crystal & symmetry & theory & refractive index at long wavelengths & electronic permittivity & refractive index at 589 nm & onset of direct absorption at 1 per μm [eV] & theoretical onset above band gap [eV] & onset of direct absorption at 10 per μm [eV] \\
\hline
MoSeI & F-43m & r²SCAN shifted to the HSE06 gap & 3.13 & 9.78 & 3.79 & 2.07 & 0.34 & 2.35 \\